Simulation summary

| Crystal | Space group | Functional | Result |
|---|---|---|---|
| C1b SnPtMn | - | r²SCANh | conventional cell volume (Z = 4) 241.7 Å³ |
| C2H8Br2N4S2Se | P21/c | r²SCAN+rVV10 | conventional cell volume 1030 Å³; number of atoms in the cell 76 |